[r2SCAN] Cu2TiAl in Fm-3m: unit cell volume = 213.9 Å³, number of formula units Z = 4
[r2SCAN] Zr3TiSe4 in Fdd2: unit cell volume = 1241 Å³, number of formula units Z = 8